crystal  symmetry  case  method  remark  result
IrNiSi  P42/mmc  -  DFT-LDA  -  lowest optical phonon at the zone centre (negative if imaginary) 132.0 cm⁻¹
CsCdBr3  P63/mmc  O on Br's site  r2SCAN+rVV10 with HSE06 band edges  -  emission width at 300 K (electron capture at charge 0) 0.65 eV
AgTaF$_{6}$(001) (P4$_{2}$/mcm)/GaN(10$\bar{1}$0) (P6$_{3}$mc) stack  -  -  r2SCAN+rVV10  -  work of separation 0.926 J/m²; shortest distance across 2.13 Å; interface dipole -0.660 eV
Cs$_{3}$Tl$_{3}$PbBr$_{8}$  R$\bar{3}$m  -  r2SCAN+rVV10  -  band centre from the valence band top (filled shells, Pb 6s) -6.23 eV; electrons per atom (filled shells, Pb 6p) 1.4; electrons per atom (filled shells, Br 4p) 5.5; band centre from the valence band top (filled shells, Br 4p) -1.27 eV
huntite-type LaFe$_{3}$(BO$_{3}$)$_{4}$  -  -  r2SCAN+U shifted to the HSE06 gap  -  onset of direct absorption at 1 per μm 3.81 eV; calculated onset above band gap 0.12 eV; onset of direct absorption at 10 per μm 4.17 eV; direct absorption at 589 nm 0.00 per μm; efficiency of an ideal solar cell 0.5 μm thick by direct absorption 0.3 %
CdSnGe2O6  C2/c  (001) surface, 7.9 Å film  r2SCAN meta-GGA  -  surface ionization energy 5.5 eV
BaW2TeO9  P21  -  r2SCAN meta-GGA  signs depend on the cell's orientation  piezoelectric strain coefficient (d14) 10.8 pC/N; piezoelectric strain coefficient (d16) 14.9 pC/N; piezoelectric strain coefficient (d21) 2.0 pC/N; piezoelectric strain coefficient (d22) 5.3 pC/N; piezoelectric strain coefficient (d23) -1.4 pC/N; piezoelectric strain coefficient (d25) 6.3 pC/N
Ni3In2Ge  P6/mmm  -0.8% biaxial strain in the (11-20) plane  r2SCAN meta-GGA  -  lowest optical phonon at the zone centre (negative if imaginary) -39.02 cm⁻¹